yttrium tantalum oxide (Y<sub>3</sub>TaO<sub>7</sub>) in No. 20
functional: DFT (r2SCAN)
remark: signs depend on the cell's orientation
second-harmonic generation coefficient d14: -0.15 pm/V

barium calcium gold antimonide (BaCaAuSb) in No. 216
functional: DFT (r2SCAN)
remark: signs depend on the cell's orientation
second-harmonic generation coefficient d14: -134 pm/V

indium aluminum phosphide (In<sub>3</sub>AlP<sub>4</sub>) in No. 215
functional: DFT (r2SCAN)
remark: signs depend on the cell's orientation
second-harmonic generation coefficient d14: 46.1 pm/V

S12A7 in No. 82
functional: DFT (r2SCAN)
remark: signs depend on the cell's orientation
second-harmonic generation coefficient d31: 0.23 pm/V
second-harmonic generation coefficient d14: 0.08 pm/V

ZnInGaTeSe<sub>3</sub> in No. 1
functional: DFT (r2SCAN)
remark: signs depend on the cell's orientation
second-harmonic generation coefficient d13: 3.42 pm/V
second-harmonic generation coefficient d31: -1.61 pm/V
second-harmonic generation coefficient d11: -0.96 pm/V
second-harmonic generation coefficient d12: 0.64 pm/V

C<sub>5</sub>H<sub>9</sub>LuN<sub>2</sub>O<sub>8</sub> in No. 20
functional: DFT (r2SCAN)
remark: signs depend on the cell's orientation
second-harmonic generation coefficient d14: 0.30 pm/V

gallium aluminum phosphide (Ga<sub>7</sub>AlP<sub>8</sub>) in No. 216
functional: DFT (r2SCAN)
remark: signs depend on the cell's orientation
second-harmonic generation coefficient d14: -38.4 pm/V

Cd<sub>2</sub>TeSe in No. 122
functional: DFT (r2SCAN)
remark: signs depend on the cell's orientation
second-harmonic generation coefficient d14: -50.9 pm/V

CaAl<sub>2</sub>Si<sub>6</sub>O<sub>16</sub> in No. 1
functional: DFT (r2SCAN)
remark: signs depend on the cell's orientation
second-harmonic generation coefficient d16: -0.19 pm/V
second-harmonic generation coefficient d13: 0.12 pm/V
second-harmonic generation coefficient d11: -0.11 pm/V
second-harmonic generation coefficient d31: -0.07 pm/V
second-harmonic generation coefficient d23: -0.05 pm/V
second-harmonic generation coefficient d22: 0.04 pm/V

Nd3CuSnS7 in P63
functional: DFT (r2SCAN)
remark: signs depend on the cell's orientation
second-harmonic generation coefficient d33: -4.54 pm/V
second-harmonic generation coefficient d31: -1.97 pm/V

cubic BAs in F-43m
functional: DFT (r2SCAN)
remark: signs depend on the cell's orientation
second-harmonic generation coefficient d14: -12.9 pm/V

Ca<sub>2</sub>MgAsP in No. 36
functional: DFT (r2SCAN)
remark: signs depend on the cell's orientation
second-harmonic generation coefficient d32: -7.35 pm/V
second-harmonic generation coefficient d31: 2.64 pm/V
second-harmonic generation coefficient d33: -0.73 pm/V

bismuth molybdenum oxide (Bi<sub>14</sub>MoO<sub>24</sub>) in No. 1
functional: DFT (r2SCAN)
remark: signs depend on the cell's orientation
second-harmonic generation coefficient d33: -2.01 pm/V
second-harmonic generation coefficient d32: 0.83 pm/V
second-harmonic generation coefficient d16: -0.74 pm/V
second-harmonic generation coefficient d12: 0.72 pm/V
second-harmonic generation coefficient d31: 0.69 pm/V
second-harmonic generation coefficient d22: 0.53 pm/V

copper beryllium gallium telluride (CuBe<sub>2</sub>GaTe<sub>4</sub>) in No. 121
functional: DFT (r2SCAN)
remark: signs depend on the cell's orientation
second-harmonic generation coefficient d14: 37.6 pm/V

rhombohedral C3S
functional: DFT (r2SCAN)
remark: signs depend on the cell's orientation
second-harmonic generation coefficient d33: -0.38 pm/V
second-harmonic generation coefficient d22: -0.25 pm/V
second-harmonic generation coefficient d31: 0.22 pm/V

InPSe2S2 in C2
functional: DFT (r2SCAN)
remark: signs depend on the cell's orientation
second-harmonic generation coefficient d16: 32.7 pm/V
second-harmonic generation coefficient d14: -31.0 pm/V
second-harmonic generation coefficient d23: -28.3 pm/V
second-harmonic generation coefficient d22: 5.46 pm/V